Q: What does r2SCAN meta-GGA give for CuNi2Se6 (P21/c)?
A: The net magnetic moment μ is 0.0 Bohr magnetons per atom.

Task: estimate the r2SCAN meta-GGA result for Ag3Ga8 (Pm-3m).
Answer: ε″ (interband, 0.5 eV) 123, ε″ (interband, 0.75 eV) 112, ε″ (interband, 1 eV) 70, ε″ (interband, 1.25 eV) 62, ε″ (interband, 1.5 eV) 36 and ε″ (interband, 2 eV) 19

Task: estimate the r2SCAN meta-GGA result for the 99Ru Mössbauer spectrum of Ta-Mn-Ru-Sn compound TaMnRuSn (F-43m).
Answer: δ(Ru) relative to metallic Ru -0.36 mm/s and Mössbauer quadrupole coupling of ruthenium 0.00 mm/s

Q: What does r²SCAN+rVV10 give for La4PS3 (I4/mmm) (remark: metallic, and in good metals electrons carry most of the heat)?
A: The B/G is 1.83, the compressional wave velocity is 5.19 km/s, the v_t is 2.92 km/s, the Debye velocity is 3.25 km/s, the Debye temperature (Θ_D) is 327 K and the lower limit of lattice thermal conductivity is 0.70 W m⁻¹ K⁻¹.

Task: estimate the r²SCAN+rVV10 result for RbMgScCl6 (P-31c).
Answer: mass-specific isochoric heat capacity at 298 K 0.570 J g⁻¹ K⁻¹

Q: What does r2SCAN meta-GGA give for the strontium cobalt germanide SrCo4Ge6 (I-42m)?
A: The elastic stiffness constant C11 is 249 GPa, the elastic stiffness constant C12 is 49.5 GPa, the elastic stiffness constant C13 is 72.5 GPa, the elastic stiffness constant C33 is 275 GPa, the elastic stiffness constant C44 is 87.0 GPa and the elastic stiffness constant C66 is 18.3 GPa.

Q: What does r²SCAN + SOC give for p-type conduction in cubic caesium potassium antimonide?
A: The absolute Seebeck coefficient S(T = 900 K) at doping level N = 1e+18 cm⁻³ is 768 μV K⁻¹, the absolute Seebeck coefficient S(T = 900 K) at doping level N = 1e+19 cm⁻³ is 571 μV K⁻¹, the absolute Seebeck coefficient S(T = 900 K) at doping level N = 1e+20 cm⁻³ is 373 μV K⁻¹ and the absolute Seebeck coefficient S(T = 900 K) at doping level N = 1e+21 cm⁻³ is 176 μV K⁻¹.

Task: estimate the r2SCAN meta-GGA result for the ruthenium indium silicide Ru2InSi (P4/mmm).
Answer: number of electrons in occupied 4d states per Ru atom 7.6, occupied Ru 4d band center relative to the Fermi level -2.33 eV, number of electrons in occupied 5s states per In atom 0.9, occupied In 5s band center relative to the Fermi level -7.04 eV, number of electrons in occupied 5p states per In atom 2.0 and occupied In 5p band center relative to the Fermi level -4.14 eV

Task: estimate the r2SCAN meta-GGA result for the Ba-Ga compound Ba7Ga10 (R-3m).
Answer: G 24.3 GPa, Young's modulus of elasticity 58.7 GPa, Poisson's coefficient ν 0.21, mass per unit volume 5.58 g/cm³, inverse volume compressibility 33.3 GPa and elastic anisotropy (universal index) 0.09

Task: estimate the r²SCAN+rVV10 result for C6H4AgN3O3 (P-1).
Answer: elastic stiffness constant C24 10.6 GPa, elastic stiffness constant C25 3.4 GPa, elastic stiffness constant C26 1.7 GPa, elastic stiffness constant C34 5.4 GPa, elastic stiffness constant C35 14.1 GPa and elastic stiffness constant C36 3.0 GPa

Q: What does r2SCAN meta-GGA give for Ca2GaGe3 (Fmmm)?
A: The EFG V_zz (Ga) is -4.35 ×10²¹ V/m², the Ga quadrupolar asymmetry parameter η_Q is 0.07, the Ga NQCC (absolute value) is 18.0 MHz and the highest nuclear quadrupole resonance frequency of gallium is 9.01 MHz.

Task: estimate the r2SCAN meta-GGA result for the La-Rh-Ga-Al compound La2Rh4Ga3Al (P-4m2).
Answer: L* value 79, CIE a* -3, CIELAB yellow-blue coordinate b* 0.00 and chroma C* 3

Q: What does r²SCAN+rVV10 give for TaHTeSe (R3m)?
A: The average partial charge on tantalum by Bader partitioning is 1.69 e, the average partial charge on hydrogen by Bader partitioning is -0.49 e, the average partial charge on tellurium by Bader partitioning is -0.44 e and the average partial charge on selenium by Bader partitioning is -0.75 e.

Q: What does r²SCAN+U give for KMnCO7P (P2_1)?
A: The E_form is -2.1 eV per atom.

Q: What does DFT-LDA give for the Co-Ag-In-Bi compound CoAgInBi (Pmn2_1) (uniaxially strained by -1.5% along [100])?
A: The density of states N(E) averaged over approximately E_F ± 0.2 eV is 0.575 states/eV per atom, the energy relative to the unstrained structure is 0.915 meV per atom and the applied uniaxial stress (σ > 0 for tension) is -0.976 GPa.

Task: estimate the DFT (PBEsol) result for rosiaite-type lead metaantimonate ((0001)-plane biaxial strain: -1.5%).
Answer: hole effective mass (harmonic mean over directions) 0.648 m0, energy relative to the unstrained structure 5.865 meV per atom and average of the two in-plane principal stresses (tension taken as positive) -4.146 GPa